Computed values

When Cl3 Mg1 Tl1 [Pnma] is calculated with r2SCAN+rVV10, the unit cell volume is 481.4 Å³ and the number of atoms in the cell is 20.
We ran r2SCAN meta-GGA on Cs1 O4 Rb2 Re1 [I-4] and found that its unit cell volume (16 atoms) is 353.4 Å³.
When NaLiTaNbO6 [C2] is calculated with GGA-PBEsol, the unit cell volume (20 atoms) is 258.3 Å³.
When O5 Sc1 Ti2 [Cc] is calculated with r2SCAN+U, the unit cell volume (Z = 4) is 360.6 Å³ and the volume per atom is 11.27 Å³.